Simulation summary

## KSr₂NbO₅ (space group Immm)
r2SCAN meta-GGA results
energy above the ground-state hull: 15 meV/atom
E_coh: 5.69 eV per atom
density ρ: 4.51 g/cm³